DFT results

As on Si's site in 24R-SiC (space group R3m) (site 3a at 0 0 0.46, in the growth that favours it most) was studied in r2SCAN with HSE06 band edges, where its charge-state +1 formation energy (E_F at the VB maximum) equals 0.07 eV and its charge-state 0 formation energy (E_F at the VB maximum) equals 2.61 eV.
Va_Ge in cubic Mg2Ge (in the growth that favours it most) was studied in r2SCAN with HSE06 band edges (remark: further charges may be stable), where its charge-state +2 formation energy (E_F at the VB maximum) equals 1.50 eV, its charge-state +1 formation energy (E_F at the VB maximum) equals 1.97 eV and its charge-state 0 formation energy (E_F at the VB maximum) equals 2.48 eV.
Bi_Ba in Ba3Bi2(PO4)4 (space group C2/c) (site 4e at 0 0.05 0.25, in the growth that favours it most) was studied in r2SCAN with HSE06 band edges, where its charge-state +3 formation energy (E_F at the VB maximum) equals -2.11 eV, its charge-state +1 formation energy (E_F at the VB maximum) equals -2.85 eV and its charge-state -1 formation energy (E_F at the VB maximum) equals 5.41 eV.
Va_Sn in MgSn2O5 (space group Cmcm) (in the growth that favours it most) was studied in r2SCAN with HSE06 band edges (remark: further charges may be stable), where its charge-state +1 formation energy (E_F at the VB maximum) equals 5.26 eV, its charge-state 0 formation energy (E_F at the VB maximum) equals 6.66 eV, its charge-state -1 formation energy (E_F at the VB maximum) equals 8.87 eV, its charge-state -2 formation energy (E_F at the VB maximum) equals 11.46 eV, its charge-state -3 formation energy (E_F at the VB maximum) equals 14.19 eV and its charge-state -4 formation energy (E_F at the VB maximum) equals 17.99 eV.
Li_Mg in Mg2InPN4 (space group Pmn2_1) (in equilibrium with the phases into which the crystal would decompose) was studied in r2SCAN with HSE06 band edges (remark: further charges may be stable), where its charge-state +1 formation energy (E_F at the VB maximum) equals 2.39 eV, its charge-state 0 formation energy (E_F at the VB maximum) equals 1.67 eV and its charge-state -1 formation energy (E_F at the VB maximum) equals 2.61 eV.
Within r2SCAN with HSE06 band edges, Zr_Lu in Lu2Ti4O11 (space group C2/c) (in the growth that favours it most) (remark: further charges may be stable) is found to have a charge-state +1 formation energy (E_F at the VB maximum) of -3.63 eV and a charge-state 0 formation energy (E_F at the VB maximum) of 0.52 eV.
Within r2SCAN with HSE06 band edges, Pb on Bi's site in BiTaO4 (space group Pnna) (in the growth that favours it most) (remark: further charges may be stable) is found to have a charge-state -1 formation energy (E_F at the VB maximum) of 2.39 eV.
Within r2SCAN+rVV10 with HSE06 band edges, In on Zn's site in ZnInGeAs3 (space group Cm) (in the growth that favours it most) (remark: further charges may be stable) is found to have a charge-state +1 formation energy (E_F at the VB maximum) of -0.09 eV and a charge-state 0 formation energy (E_F at the VB maximum) of 0.21 eV.
Within r2SCAN with HSE06 band edges, Al_Zn in ZnSe (in the growth that favours it most) is found to have a charge-state +1 formation energy (E_F at the VB maximum) of -1.52 eV and a charge-state 0 formation energy (E_F at the VB maximum) of 0.87 eV.
Within r2SCAN+rVV10 with HSE06 band edges, Co_Hf in CsAgHfTe3 (space group P2_1/m) (in the growth that favours it most) (remark: further charges may be stable) is found to have a charge-state +1 formation energy (E_F at the VB maximum) of 1.94 eV, a charge-state 0 formation energy (E_F at the VB maximum) of 1.50 eV, a charge-state -1 formation energy (E_F at the VB maximum) of 1.71 eV, a charge-state -2 formation energy (E_F at the VB maximum) of 2.24 eV and a charge-state -3 formation energy (E_F at the VB maximum) of 3.38 eV.
Within r2SCAN with HSE06 band edges, O_As in MgGa2SiAs4 (space group I-42m) (in the growth that favours it most) (remark: further charges may be stable) is found to have a charge-state +1 formation energy (E_F at the VB maximum) of 1.78 eV, a charge-state -1 formation energy (E_F at the VB maximum) of 4.07 eV and a charge-state -2 formation energy (E_F at the VB maximum) of 5.93 eV.
Va_Mo in ordered W0.5Mo0.5S2 (space group Amm2) (in the growth that favours it most) was studied in r2SCAN+rVV10 with HSE06 band edges (remark: further charges may be stable), where its charge-state +2 formation energy (E_F at the VB maximum) equals 5.01 eV, its charge-state +1 formation energy (E_F at the VB maximum) equals 4.31 eV, its charge-state 0 formation energy (E_F at the VB maximum) equals 4.13 eV, its charge-state -1 formation energy (E_F at the VB maximum) equals 4.58 eV, its charge-state -2 formation energy (E_F at the VB maximum) equals 5.44 eV and its charge-state -3 formation energy (E_F at the VB maximum) equals 6.84 eV.
Within r2SCAN with HSE06 band edges, Se_Hg in HgBeSe2 (space group Pna2_1) (in the growth that favours it most) is found to have a charge-state +2 formation energy (E_F at the VB maximum) of 0.83 eV, a charge-state +1 formation energy (E_F at the VB maximum) of 0.97 eV, a charge-state 0 formation energy (E_F at the VB maximum) of 1.39 eV, a charge-state -1 formation energy (E_F at the VB maximum) of 2.98 eV and a charge-state -2 formation energy (E_F at the VB maximum) of 4.20 eV.
F on S's site in CuGaSeS (space group I212121) (in the growth that favours it most) was studied in r2SCAN with HSE06 band edges, where its charge-state +1 formation energy (E_F at the VB maximum) equals 0.66 eV, its charge-state 0 formation energy (E_F at the VB maximum) equals 2.19 eV and its charge-state -1 formation energy (E_F at the VB maximum) equals 3.07 eV.
Within r2SCAN+rVV10 with HSE06 band edges, Cd vacancy in Cd4Te3Se (space group R3m) (site 3a at 0 0 0.49, in the growth that favours it most) is found to have a charge-state -2 formation energy (E_F at the VB maximum) of 2.52 eV.
Cl_O in rhombohedral DyOF (in the growth that favours it most) was studied in r2SCAN with HSE06 band edges, where its charge-state +1 formation energy (E_F at the VB maximum) equals -2.51 eV and its charge-state -1 formation energy (E_F at the VB maximum) equals 8.89 eV.